Simulation summary

r2SCAN+U+rVV10 shifted to the HSE06 gap predicts that CaVBr4 (C2/m) has a RI (long-wavelength limit) of 1.85, an ion-clamped dielectric constant of 3.42, a refractive index n (λ = 589 nm) of 1.89, a long-wavelength birefringence of 0.047, a birefringence (λ = 589 nm) of 0.052 and a reciprocal dispersive power of 34. r2SCAN+rVV10 shifted to the HSE06 gap gives HfNAt (Pmmn) a RI (long-wavelength limit) of 2.52, an ion-clamped dielectric constant of 6.36, a refractive index n (λ = 589 nm) of 2.70, a long-wavelength birefringence of 0.336, a birefringence (λ = 589 nm) of 0.430 and a direct absorption onset at α = 1 μm⁻¹ of 2.51 eV. r2SCAN+rVV10 shifted to the HSE06 gap gives NaBaScBr6 (P-31c) a RI (long-wavelength limit) of 1.80, an ion-clamped dielectric constant of 3.23, a refractive index n (λ = 589 nm) of 1.84, a long-wavelength birefringence of 0.000, a birefringence (λ = 589 nm) of 0.001 and a reciprocal dispersive power of 25. r2SCAN+rVV10 shifted to the HSE06 gap gives Sr2PbS3 (Immm) a RI (long-wavelength limit) of 2.49, an ion-clamped dielectric constant of 6.21, a refractive index n (λ = 589 nm) of 2.72, a long-wavelength birefringence of 0.209, a birefringence (λ = 589 nm) of 0.420 and a reciprocal dispersive power of 6.9. r2SCAN+rVV10 shifted to the HSE06 gap gives Rb2Hg2Te2S (C2/m) a RI (long-wavelength limit) of 2.70, an ion-clamped dielectric constant of 7.31, a refractive index n (λ = 589 nm) of 2.94, a long-wavelength birefringence of 0.429, a birefringence (λ = 589 nm) of 0.535 and a direct absorption onset at α = 1 μm⁻¹ of 1.55 eV. r2SCAN shifted to the HSE06 gap+SOC predicts that Sr2ZnBiN (P21/m) has a RI (long-wavelength limit) of 3.13, an ion-clamped dielectric constant of 9.78, a refractive index n (λ = 589 nm) of 3.93, a long-wavelength birefringence of 0.732, a birefringence (λ = 589 nm) of 0.499 and a direct absorption onset at α = 1 μm⁻¹ of 0.88 eV. r2SCAN shifted to the HSE06 gap predicts that CsKNbF6 (P-31c) has a RI (long-wavelength limit) of 1.42, an ion-clamped dielectric constant of 2.01, a refractive index n (λ = 589 nm) of 1.43, a long-wavelength birefringence of 0.011, a birefringence (λ = 589 nm) of 0.012 and a direct absorption onset at α = 1 μm⁻¹ of 7.97 eV. r2SCAN+rVV10 shifted to the HSE06 gap gives YMgInSe3 (Cmcm) a RI (long-wavelength limit) of 2.67, an ion-clamped dielectric constant of 7.15, a refractive index n (λ = 589 nm) of 2.96, a long-wavelength birefringence of 0.062, a birefringence (λ = 589 nm) of 0.122 and a direct absorption onset at α = 1 μm⁻¹ of 2.74 eV. r2SCAN+rVV10 shifted to the HSE06 gap predicts that GaI2Cl (P-1) has a RI (long-wavelength limit) of 1.98, an ion-clamped dielectric constant of 3.94, a refractive index n (λ = 589 nm) of 2.06, a long-wavelength birefringence of 0.187, a birefringence (λ = 589 nm) of 0.230 and a reciprocal dispersive power of 17. r2SCAN shifted to the HSE06 gap predicts that Tl2PbP2O7 (R32) has a RI (long-wavelength limit) of 1.93, an ion-clamped dielectric constant of 3.72, a refractive index n (λ = 589 nm) of 1.98, a long-wavelength birefringence of 0.081, a birefringence (λ = 589 nm) of 0.095 and a reciprocal dispersive power of 25. r2SCAN+rVV10 shifted to the HSE06 gap gives NaGaSn2Cl6 (R3) a RI (long-wavelength limit) of 2.00, an ion-clamped dielectric constant of 4.01, a refractive index n (λ = 589 nm) of 2.08, a long-wavelength birefringence of 0.027, a birefringence (λ = 589 nm) of 0.030 and a reciprocal dispersive power of 17. r2SCAN shifted to the HSE06 gap predicts that NdMoO4Br (P-1) has a RI (long-wavelength limit) of 1.99, an ion-clamped dielectric constant of 3.96, a refractive index n (λ = 589 nm) of 2.04, a long-wavelength birefringence of 0.158, a birefringence (λ = 589 nm) of 0.176 and a reciprocal dispersive power of 25.